DFT results

Sc2Mg3Co3 (space group R-3m) / r2SCAN meta-GGA / mass density: 4.02 g/cm³ / decomposition energy ΔE<sub>d</sub> (compound minus competing phases): 34 meV atom⁻¹ / cohesive energy (E<sub>coh</sub>): 3.56 eV atom⁻¹ / total DOS at the Fermi energy: 0.67 per eV per atom
Cr<sub>4</sub>OF<sub>11</sub> (space group C2, #5) / r²SCAN+U shifted to the HSE06 gap / RI (long-wavelength limit): 1.76 / electronic contribution to the dielectric constant: 3.11 / n(589 nm): 1.85 / double refraction at long wavelengths: 0.324 / Δn(589 nm): 0.471 / direct absorption edge (α = 1 μm⁻¹): 2.96 eV
ScMgZr<sub>2</sub> (space group P4mm, #99) / r2SCAN meta-GGA / unscreened Drude plasma energy: 2.85 eV / lowest principal unscreened plasma frequency: 1.92 eV / energy of the lowest-lying plasmon: 14.50 eV / Q<sub>LSP</sub> (−ε′/ε″) at 633 nm: 0.31 / solar absorptance α<sub>s</sub> (opaque): 38 % / T<sub>lum</sub> (film thickness 10 nm): 26 %
half-Heusler ZrCoBi / r2SCAN meta-GGA / static ε<sub>r</sub>: 28.2
Na<sub>2</sub>HfF<sub>6</sub> (space group P-31m, #162) / DFT (PBEsol) (remark: doubtful: two programs disagree under PBEsol) / hole conductivity effective mass (directional harmonic mean): 2.605 m0
ZnTe (space group P6<sub>4</sub>22, #181) / r²SCAN + SOC (remark: The undoped crystal's own electrons and holes change the coefficient by 10 μV/K or more up to 10¹⁸ per cm³ at 900 K, and the second set's often at heavier doping and lower temperature too. Those values hang on the gap, and on giving electrons and holes the same relaxation time. r2SCAN usually makes a gap too narrow. HSE06 gives these bands a gap of 1.28 eV) / intrinsic S at T = 600 K (DOS scattering model): -456 μV/K / intrinsic S at T = 900 K (DOS scattering model): -291 μV/K
TiO3H4F2 (space group P-1), (001) surface / r²SCAN+rVV10 / surface ionization potential (semilocal DFT): 9.37 eV / surface electron affinity E<sub>ea</sub> calculated with a semilocal XC functional: 6.18 eV
AlSi<sub>2</sub> (space group I4<sub>1</sub>/amd, #141) / r2SCAN meta-GGA / mass density: 2.10 g/cm³ / decomposition energy ΔE<sub>d</sub> (compound minus competing phases): 234 meV atom⁻¹ / cohesive energy (E<sub>coh</sub>): 4.08 eV atom⁻¹ / total DOS at the Fermi energy: 0.26 per eV per atom
rock-salt YbS (space group Fm-3m) / optB88-vdW / compression modulus: 46 GPa; vs lab value: bulk modulus = 74 GPa
PtAgB (space group R-3m, #166) / r2SCAN meta-GGA / stiffness matrix element C<sub>11</sub>: 167 GPa / stiffness matrix element C<sub>12</sub>: 68.6 GPa / stiffness matrix element C<sub>13</sub>: 115 GPa / stiffness matrix element C<sub>33</sub>: 224 GPa / stiffness matrix element C<sub>44</sub>: 52.3 GPa / stiffness matrix element C<sub>14</sub>: 25.7 GPa
CaMn3V4O12 (space group C2/m) / r²SCAN+U / compression modulus: 211 GPa
Ba<sub>2</sub>SnO<sub>4</sub>(001) covered by SnTe(100) / r²SCAN+rVV10 with HSE06 band edges / valence band offset E<sub>v</sub>(SnTe) − E<sub>v</sub>(Ba<sub>2</sub>SnO<sub>4</sub>): 2.36 eV / conduction band offset E<sub>c</sub>(SnTe) − E<sub>c</sub>(Ba<sub>2</sub>SnO<sub>4</sub>): -1.80 eV
CaGeN<sub>2</sub>(110) covered by YTaO<sub>4</sub>(010) / r²SCAN+rVV10 with HSE06 band edges / valence band offset E<sub>v</sub>(YTaO<sub>4</sub>) − E<sub>v</sub>(CaGeN<sub>2</sub>): -2.83 eV / conduction band offset E<sub>c</sub>(YTaO<sub>4</sub>) − E<sub>c</sub>(CaGeN<sub>2</sub>): -1.21 eV
TiCoSb(100) covered by Ba<sub>2</sub>ZrO<sub>4</sub>(001) / r²SCAN+rVV10 with HSE06 band edges / valence band offset E<sub>v</sub>(Ba<sub>2</sub>ZrO<sub>4</sub>) − E<sub>v</sub>(TiCoSb): -2.05 eV / conduction band offset E<sub>c</sub>(Ba<sub>2</sub>ZrO<sub>4</sub>) − E<sub>c</sub>(TiCoSb): 1.16 eV
YCoGe<sub>2</sub> (space group Cmcm, #63) / r2SCAN meta-GGA / square root of the a-axis mean-square displacement of Ge at 298 K: 0.097 angstrom / r.m.s. amplitude of vibration of germanium parallel to the b axis at 298 K: 0.078 angstrom / rms displacement of Ge along c at 298 K: 0.079 angstrom
YbAlO<sub>3</sub> perovskite / r2SCAN meta-GGA / Yb 5d orbital occupancy per atom: 1.1 / occupied Yb 5d band center relative to the valence band maximum: -3.21 eV / Yb 4f orbital occupancy per atom: 13 / occupied Yb 4f band center relative to the valence band maximum: -1.36 eV / Al 3p orbital occupancy per atom: 0.7 / occupied Al 3p band center relative to the valence band maximum: -4.13 eV
BaCuAs (space group P6<sub>3</sub>/mmc, #194), conduction-band electrons / r²SCAN + SOC (remark: The undoped crystal's own electrons and holes change the coefficient by 10 μV/K or more up to 10²⁰ per cm³ at 300 K, up to 10²⁰ at 600 K and up to 10²¹ at 900 K, and the second set's often at heavier doping and lower temperature too. Those values, of which some even have their sign reversed, hang on the overlap, and on giving electrons and holes the same relaxation time. r2SCAN can close a real gap. HSE06 gives these bands a gap of 0.10 eV) / Seebeck coefficient α for a doping density of 1e+20/cm³ at 900 K: -17 μV/K / Seebeck coefficient α for a doping density of 1e+21/cm³ at 900 K: -82 μV/K
AgPdAsO<sub>6</sub> (space group P-31c, #163) / r²SCAN shifted to the HSE06 gap / ordinary index n<sub>o</sub> at 589 nm (E ⊥ c): 2.10 / refractive index along the c axis at 589 nm: 1.23
D022 TaAl<sub>3</sub>, under +0.75% shear between [100] and [001] / r2SCAN meta-GGA (remark: without LO-TO splitting) / highest phonon wavenumber at q = 0 (without LO–TO splitting): 368 1/cm
NaTlUBr6 (space group P-31c) / r²SCAN+U / Br 4p orbital occupancy per atom: 5.3 / occupied Br 4p band center relative to the valence band maximum: -1.91 eV
a-HfO<sub>2</sub>–SrO (72 mol% HfO<sub>2</sub>, 28 mol% SrO) / r²SCAN+rVV10 (remark: a learned potential made the glass; this method failed its lab check; its conductivities tend to be low) / thermal conductivity at room temperature from Allen-Feldman theory: 0.721 W/mK / heat diffusivity at room temperature: 0.312 mm²/s
HfSiS(001)/ZnGeO<sub>3</sub>(0001) stack / r²SCAN+rVV10 (remark: this method failed a lab check: work of separation) / work of separation W<sub>sep</sub>: 0.51 J m-2
MnNi (space group Cmmm, #65) / MEAM (force field) / shear modulus (VRH average): 56.90 GPa / isotropic Young's modulus in the Voigt–Reuss–Hill (VRH) scheme: 152.8 GPa / ν (Hill average): 0.343 / polycrystalline longitudinal sound velocity: 5.435 km/s / isotropic aggregate V<sub>S</sub>: 2.656 km/s / Debye temperature from elastic constants: 391.3 K; vs lab value: MnNi (L1_0, P4/mmm): Debye temperature = 422 K (calorimetric, low-temperature specific heat)
K2Cu2PaS4 (space group C2/m) / r2SCAN meta-GGA / calculated energy band gap: 0.11 eV
SrCuSbOSe2 (space group P21/m) / HSE06 + SOC / intrinsic conductivity normalised by the scattering time τ along the axis of highest σ at 900 K: 0.00081 ×10¹⁸ per Ω m s / intrinsic conductivity per relaxation time σ/τ at 900 K along the second most conductive axis: 0.00013 ×10¹⁸ per Ω m s / undoped electrical conductivity normalised by relaxation time τ (third principal axis, 900 K): 1.7e-05 ×10¹⁸ per Ω m s
seligmannite PbCuAsS<sub>3</sub> / r²SCAN+rVV10, corrected for spin-orbit coupling / ΔH<sub>f</sub>: -0.36 eV atom⁻¹
Dy2O3 (space group Ia-3), Cl on O's site / HSE06 hybrid DFT (remark: further charges may be stable) / 0–0 transition energy for hole capture starting from charge state 0: 4.79 eV / Franck–Condon shift for hole capture at charge 0: 1.15 eV / ⟨ħω⟩ (h⁺ capture, initial q = 0): 48 meV / lower bound to the Huang-Rhys S factor for hole capture at a centre in charge state 0: 23.7 / classical barrier height E<sub>b</sub> for nonradiative h⁺ capture at q = 0: 2.89 eV / free-to-bound emission peak (radiative hole capture, initial q = 0): 3.65 eV
Ca<sub>3</sub>TeO<sub>6</sub> (space group P2<sub>1</sub>/c, #14), O vacancy defect, 4e site, x = 0.17, y = 0.18, z = 0.45, in the growth limit that most favours the defect / r²SCAN with HSE06 band edges (remark: further charges may be stable) / energy of defect formation with the Fermi level at the gap centre: 1.69 eV
PbTaNO<sub>2</sub> (space group P4mm, #99) / SevenNet-l3i5 (machine-learned potential) / lowest q = 0 optical phonon frequency ν<sub>opt</sub> (minus sign if imaginary): -62.34 1/cm
Fm-3m MnS(100) on I-42d CaGeN2(100) / r²SCAN+rVV10 / work of separation W<sub>sep</sub>: 1.41 J m-2 / minimum interfacial distance: 1.98 angstrom / interface dipole: -0.525 eV
Ni<sub>4</sub>RhPt<sub>4</sub> (space group I4/mmm, #139) / r2SCAN meta-GGA / ρ × λ (worst axis): 8.25 ×10⁻¹⁶ Ω m² / current spin polarization: 35 %
Y<sub>2</sub>PdGa (space group P2<sub>1</sub>/m, #11), (001)-oriented surface, Y termination above Ga / r2SCAN meta-GGA / outward relaxation of surface Y atoms relative to the slab center: -0.12 angstrom